Simulation summary

Within PBEsol, TiTaGaC in P-3m1 is found to have a unit cell volume (Z = 2) of 109.5 Å³.
Within LDA, monoclinic Pb4Te2Br3Cl in Cm, monoclinic is found to have a unit cell volume (20 atoms) of 632.5 Å³.
Within PBE+U, zircon-type lutetium orthovanadate in I4_1/amd, tetragonal is found to have a unit cell volume of 313.2 Å³ and a number of formula units Z of 4.
orthorhombic Ca2CdSb2 in Cmc2_1, orthorhombic was studied in r2SCAN+rVV10, where its unit cell volume equals 585.6 Å³ and its number of formula units Z equals 4.
tetragonal FeCrF6 in P4_2nm, tetragonal was studied in r2SCAN+rVV10, where its unit cell volume (16 atoms) equals 190.7 Å³ and its volume per atom equals 11.92 Å³.
Within r2SCAN+rVV10, orthorhombic Zn3Se3·8H2O in Imm2, orthorhombic is found to have a unit cell volume (Z = 2) of 708.6 Å³.
Within MACE-MPA-0 (machine-learned potential), orthorhombic Fe6Ga3Al2V in Immm, orthorhombic is found to have a unit cell volume of 289.5 Å³, a number of atoms in the cell of 24 and a volume per atom of 12.06 Å³.
monoclinic tungsten diarsenide in C2/m, monoclinic was studied in r2SCAN, where its unit cell volume equals 197.7 Å³ and its number of formula units Z equals 4.
Within r2SCAN+rVV10, ScZr7N8 in P-6m2 is found to have a unit cell volume (Z = 1) of 190.6 Å³.
monoclinic NiCo2Se4 was studied in SevenNet-l3i5 (machine-learned potential), where its unit cell volume equals 231.4 Å³ and its number of formula units Z equals 2.
hexagonal strontium carbonate in P6_3/mmc, hexagonal was studied in r2SCAN, where its unit cell volume equals 171.8 Å³ and its number of atoms in the cell equals 10.
monoclinic C16H10N2 in P2_1/c, monoclinic was studied in r2SCAN+D4, where its unit cell volume (56 atoms) equals 561.1 Å³.
Within r2SCAN, orthorhombic Ba2Sc2O5 in Pbam, orthorhombic is found to have a unit cell volume (18 atoms) of 281.5 Å³.
Within rev-vdW-DF2, hexagonal WSeTe in P-6m2, hexagonal is found to have a unit cell volume (6 atoms) of 137.5 Å³.
monoclinic Mg2HfIn in C2/m, monoclinic was studied in PBEsol, where its unit cell volume (8 atoms) equals 165.1 Å³ and its volume per atom equals 20.63 Å³.
Within PET-OMAD-S (machine-learned potential), tetragonal Ba2HfO4 in I4/mmm, tetragonal is found to have a unit cell volume (Z = 2) of 229.6 Å³ and a volume per atom of 16.40 Å³.